We ran r2SCAN on La6ZnAl5 (Cmmm) and found that its unit cell volume (Z = 2) is 663.4 Å³.
We ran r2SCAN+rVV10 on N2S3O2 (P21) and found that its unit cell volume is 238.4 Å³ and its number of formula units Z is 2.
We ran PBEsol on NiPd5InSn (Amm2) and found that its unit cell volume (Z = 2) is 243.2 Å³.
When LiInO2 (lithium indate) (R-3m) is calculated with r2SCAN, the unit cell volume (hexagonal axes) is 130.7 Å³ and the number of formula units Z is 3.